Calculated properties

1. GaAl2B2P4N (space group Imm2, no. 44): PET-MAD-S 1.6 (machine-learned potential) cell volume 293.6 Å³, number of formula units Z 2
2. ThSbTe (space group P4/nmm, no. 129): AM05 volume of the unit cell 173.2 Å³, number of atoms in the cell 6